{"formula": "AlPd2", "sg": "Pnma", "xc": "r²SCAN", "energy above the convex hull [meV atom⁻¹]": 0.0, "cohesive energy per atom [eV atom⁻¹]": 4.76, "D(EF) [per eV per atom]": 0.37, "band-structure Sommerfeld coefficient γ_band [mJ/(mol K²)]": 2.64, "ρ_calc [g/cm^3]": 9.26, "measured": "density = 9.339 g/cm³ (X-ray)"}
{"formula": "CuAg2BrCl3", "sg": "R-3m", "xc": "r²SCAN", "energy above the convex hull [meV atom⁻¹]": 48, "cohesive energy per atom [eV atom⁻¹]": 2.71, "D(EF) [per eV per atom]": 0.63, "band-structure Sommerfeld coefficient γ_band [mJ/(mol K²)]": 10.36, "ρ_calc [g/cm^3]": 4.82}